{"formula": "K2NbSbO6", "sg": "Fm-3m", "xc": "PET-OMAD-S (machine-learned potential)", "conventional cell volume [Å³]": 505.8, "number of formula units Z": 4}
{"formula": "SmPt2Zn2", "sg": "P4/mmm", "xc": "r2SCAN", "conventional cell volume [Å³]": 95.84, "number of atoms in the cell": 5}
{"formula": "InGaAl₂P₄", "sg": "Amm2", "xc": "GFN1-xTB (tight binding)", "conventional cell volume [Å³]": 363.9, "number of formula units Z": 2}
{"formula": "Ru₂B", "sg": "Pnnm", "xc": "r2SCAN+SOC", "conventional cell volume (6 atoms) [Å³]": 70.19}